crystal; symmetry; system; functional; DOS within ~0.4 eV of E_F [states/eV per atom]; strain energy per atom [meV/atom]; half-trace of the in-plane stress tensor (compression negative) [GPa]
Sn₂Si₄C₃Ge₃; Pmm2; under biaxial strain of -2% in the (010) plane; r2SCAN; 0.059; 9.098; -4.165